Calculated properties

| compound | functional | strongest infrared line in HSE06 [cm⁻¹] | strength of the strongest infrared line in HSE06 [km/mol per formula unit] | strength per volume of all the infrared lines in HSE06 [km/mol per Å³] | share of the strongest infrared line in the strength of all, in HSE06 [%] | highest vibration at Γ, without the longitudinal shift, in HSE06 [cm⁻¹] |
|---|---|---|---|---|---|---|
| spinel Ni2GeO4 | hybrid DFT (HSE06) | 663 | 1918 | 56.20 | 49 | 770 |